When rhombohedral Ga2Al3PSb4 in #160 is calculated with PET-OMat-S (machine-learned potential), the unit cell volume (hexagonal axes) is 843.1 Å³ and the number of formula units Z is 3.
When tetragonal Nb-Al compound Nb3Al4 in #139 is calculated with GGA-PBEsol, the unit cell volume (Z = 2) is 233.4 Å³ and the volume per atom is 16.67 Å³.
When orthorhombic Nd-Co-Al compound Nd2Co3Al9 in #63 is calculated with r²SCAN, the cell volume V (56 atoms) is 902.2 Å³.
When tetragonal cobalt aluminum silicide CoAlSi in #129 is calculated with r2SCAN+rVV10, the unit cell volume is 77.91 Å³ and the number of atoms in the cell is 6.
We ran MACE-MPA-0 (machine-learned potential) on monoclinic CsRbThSrS4 in #10 and found that its cell volume is 257.3 Å³ and its number of atoms in the cell is 8.
When Ru3Ir5 in Cmmm is calculated with r²SCAN, the unit cell volume is 222.9 Å³, the number of atoms in the cell is 16 and the volume per atom is 13.93 Å³.
When PdNiGeSi in Pm is calculated with GGA-PBE, the volume of the unit cell is 115.2 Å³, the number of formula units Z is 2 and the volume per atom is 14.40 Å³.
We ran DFT-LDA on PtNiGeSi in P21 and found that its conventional cell volume (Z = 2) is 108.8 Å³.
When K2Cr2O7 in C2/m is calculated with r²SCAN, the unit-cell volume is 405.0 Å³ and the number of atoms in the cell is 22.
We ran GGA-PBEsol on monoclinic Bi4PO4I in #12 and found that its conventional cell volume is 385.3 Å³, its number of atoms in the cell is 20 and its volume per atom is 19.26 Å³.
We ran r²SCAN on tetragonal BaPaTiTaO6 in #123 and found that its conventional cell volume is 300.2 Å³, its number of formula units Z is 2 and its volume per atom is 15.01 Å³.
We ran r2SCAN+rVV10 on monoclinic tin oxide Sn3O4 in #14 and found that its unit-cell volume is 226.1 Å³, its number of formula units Z is 2 and its volume per atom is 16.15 Å³.
When AlB2-type YB2 is calculated with GGA-PBE, the unit-cell volume is 36.18 Å³, the number of formula units Z is 1 and the volume per atom is 12.06 Å³.
When monoclinic In3Bi2SbS6 in #8 is calculated with r2SCAN+rVV10+SOC, the cell volume V (24 atoms) is 635.5 Å³ and the volume per atom is 26.48 Å³.
We ran r²SCAN on SrPt4Tl in F-43m and found that its unit cell volume is 461.5 Å³ and its number of formula units Z is 4.
We ran GGA-PBEsol on trigonal cesium lithium titanium chloride Cs2LiTiCl6 in #164 and found that its conventional cell volume (Z = 1) is 266.4 Å³.
We ran DFT-LDA on trigonal CdBeSSe in #156 and found that its conventional cell volume is 80.47 Å³ and its number of atoms in the cell is 4.
When GdPt in Pnma is calculated with PBE+D3, the conventional cell volume (8 atoms) is 175.8 Å³.
When monoclinic WSSe in #8 is calculated with GFN1-xTB (tight binding), the unit cell volume (Z = 4) is 213.5 Å³.
We ran MACE-MPA-0 (machine-learned potential) on the aluminum arsenide AlAs and found that its cell volume V (8 atoms) is 187.0 Å³.
We ran PET-OMat-S (machine-learned potential) on monoclinic cadmium titanium carbide CdTi2C in #8 and found that its unit cell volume is 121.7 Å³, its number of formula units Z is 2 and its volume per atom is 15.21 Å³.
When orthorhombic SrGa3CmO7 in #35 is calculated with r²SCAN, the unit cell volume is 675.8 Å³, the number of atoms in the cell is 48 and the volume per atom is 14.08 Å³.
When Ta4RuRh3Ga2Al2 in Imm2 is calculated with HSE, the unit cell volume (24 atoms) is 361.2 Å³.
When tetragonal Rb2TeO4 in #139 is calculated with SevenNet-l3i5 (machine-learned potential), the unit cell volume (Z = 2) is 243.0 Å³ and the volume per atom is 17.36 Å³.